r2SCAN meta-GGA run on manganese(II) carbodiimide in I-42d, No. 122 finished: highest magnetic moment on any atom = 3.69 μ_B, saturation magnetization = 0.00 T, lowest energy among non-FM spin configurations, referenced to FM = -485.9 meV per magnetic atom
r2SCAN meta-GGA run on Sc2CrMoN5 in P3m1, No. 156 finished: highest magnetic moment on any atom = 2.32 μ_B, lowest energy among non-FM spin configurations, referenced to FM = -126 meV per magnetic atom
r2SCAN+rVV10 run on Ag2CuPO4 in P2_1, No. 4 (remark: the magnetic order is undecided) finished: highest magnetic moment on any atom = 0.63 μ_B, saturation magnetization = 0.11 T, absolute DOS spin polarization at E_F = 81 %, lowest energy among non-FM spin configurations, referenced to FM = 0.0 meV per magnetic atom
DFT (PBEsol) run on TiTa7Fe4Ir6Sn8 in P-4m2, No. 115 finished: highest magnetic moment on any atom = 0.86 μ_B, saturation magnetization = 0.00 T, absolute DOS spin polarization at E_F = 0.00 %, lowest energy among non-FM spin configurations, referenced to FM = -16 meV per magnetic atom